[r²SCAN] magnesium orthosilicate (R-3, #148): orientationally averaged coefficient of linear thermal expansion αL at 300 K from fully quasiharmonic r²SCAN calculations = 1.1 ppm/K, fraction of the positive contribution to thermal expansion canceled by modes with negative Grüneisen parameters at 300 K (r2SCAN) = 70 %, adiabatic-to-isothermal elastic relaxation strength at 300 K with the r2SCAN meta-GGA = 0.16 parts per thousand; vs experiment: Mg2SiO4 (olivine, Pnma): linear thermal expansion coefficient = 11 10⁻⁶/K (293 to 1773 K)
[HSE06 with spin–orbit coupling] LiAlB14 (Imma), holes: maximum S²σ/τ at 300 K = 14 ×10¹⁰ W/(m K² s), maximum S²σ/τ at 600 K = 34 ×10¹⁰ W/(m K² s), maximum S²σ/τ at 900 K = 50 ×10¹⁰ W/(m K² s)
[QSGW with the vertex] foordite tin niobate, at the r2SCAN geometry: calculated smallest direct band-gap energy Eg,dir = 3.47 eV
[r2SCAN+rVV10] HfP2S6 (R3), at 600 K: median phonon mean free path for heat conduction = 32 nm, thermal-conductivity-weighted median phonon group velocity = 2.3 km/s, median lifetime of heat-carrying phonons = 12 ps
[r2SCAN+rVV10] LiAc6Si2S14 (P3): bandgap calculated with spin–orbit coupling (SOC) = 0.00 eV
[PBEsol] Ga2AlCr6C3 (C2/m, #12): magnetic moment = 0.33 μB per atom
[HSE06] C10H13N3O6 (P1, #1): calculated VBM–CBM gap = 3.93 eV
[r²SCAN] Sn7Pd4La3 (C2/m, #12): average net Bader charge per La atom = 1.50 e, average net Bader charge per Pd atom = -0.95 e, average net Bader charge per Sn atom = -0.10 e
[r²SCAN] AlPdNiHf (P63mc, #186): ⟨V_Bader⟩(Hf) = 13.7 Å³, ⟨V_Bader⟩(Ni) = 17.9 Å³, ⟨V_Bader⟩(Pd) = 22.5 Å³, ⟨V_Bader⟩(Al) = 8.1 Å³
[r²SCAN] In3Ag2Ca2 (C2/m, #12): atomic volume = 24.6 Å^3/atom
[r²SCAN] AlCoB4 (Pbam, #55): ρ_calc = 4.39 g/cm^3, formation energy ΔEcp relative to the most competing phases = 176 meV/atom, cohesive energy (E_coh) = 5.52 eV atom⁻¹, total DOS at the Fermi energy = 0.13 per eV per atom
[r²SCAN] Fe3Y4B6 (C2/m, #12), neutral boron vacancy defect, 4h site at (0, 0.17, 0.5), B-rich conditions: unrelaxed E_form = 3.28 eV, change in net magnetisation = 0.0 μ_B
[r2SCAN+U] VSe2O6 (P21/c, #14): calculated VBM–CBM gap = 0.92 eV
[HSE06] Cr5Mo3 (P4/mmm, #123) (remark: without LO-TO splitting): highest optical phonon frequency at Γ = 362 cm⁻¹
[r²SCAN] NiSiAsP2 (Cm, #8): bulk modulus = 114 GPa
[AM05] CdZnPt8Co2 (I4/mmm, #139): electronic DOS in a window of about ±0.4 eV centered on the Fermi energy = 0.863 states/eV per atom, spin polarisation near the Fermi level = -29.24 %, maximum site-projected spin moment = 1.996 μ_B
[r2SCAN+rVV10] BeSe(110)/Ge(100) interface, coincidence cell 3: shortest nearest-neighbour distance across the interface = 2.27 Å, interface dipole barrier = 0.00157 eV
[r²SCAN] Ga2Ir3Y (P6/mmm, #191) (remark: metallic, and in good metals electrons carry most of the heat): Pugh ratio (K/G) = 2.01, longitudinal wave speed cL = 4.98 km/s, shear wave velocity = 2.72 km/s, mean sound velocity vm = 3.03 km/s, Debye temperature (ΘD) = 351 K, minimal lattice thermal conductivity (k_min) = 0.88 W/(m K)
[HSE06] ilmenite-type lithium niobate, (11-20) biaxial strain, ε∥ = +2%, ε⊥ = 0: nearest-neighbor distance averaged over all atoms = 1.937 Å, shortest O–neighbor distance in the first coordination shell = 1.875 Å, longest center-to-vertex distance in the O coordination polyhedron = 2.333 Å
[r²SCAN] Cs2ZrAs2O8 (P-3, #147): formation energy relative to the convex hull = 0.0 meV/atom, cohesive energy (E_coh) = 4.92 eV atom⁻¹, ρ_calc = 4.07 g/cm^3
[r²SCAN] Cu2AgSbS4 (I-42m, #121): bulk modulus = 70 GPa
[r2SCAN+rVV10] C18H18N2 (P-1): band-gap shift per unit pressure = -139 meV/GPa, calculated ∂Eg/∂(ln V) = 1.62 eV, calculated slope of the minimum direct gap vs. ln(V/V0) = 1.51 eV, inverse volume compressibility = 11.7 GPa
[r2SCAN with spin–orbit coupling] C12H10Cl2HgN4O2 (P2/c, #13): energy separation of the spin-split valence bands = 0.00 meV, valence-band spin-splitting coefficient α = 0.00 eV Å, spin-splitting energy ΔE (CB) = 0.00 meV, spin-splitting coefficient α for conduction electrons = 0.00 eV Å
[PBEsol+DMFT] MnFe4Al3 (P4/mmm), (110) surface, 6.0 Å film: maximum long-time d-shell magnetic moment in the paramagnetic phase = 2.216 μ_B, largest instantaneous d-shell magnetic moment = 2.824 μ_B